Computed values

| compound | symmetry | functional | result |
|---|---|---|---|
| Rh3Pd | No. 44 | MACE-MPA-0 (machine-learned potential) | unit cell volume (Z = 2) 115.1 Å³; volume per atom 14.39 Å³ |
| BaCrAlP2 | No. 131 | r2SCAN meta-GGA | unit cell volume 211.0 Å³; number of formula units Z 2 |
| Mn6FeNi7 | No. 123 | DFT (PBE) | unit cell volume (14 atoms) 172.5 Å³ |
| Fe2CoP | I-4 | r2SCAN meta-GGA | unit cell volume (Z = 8) 357.8 Å³; volume per atom 11.18 Å³ |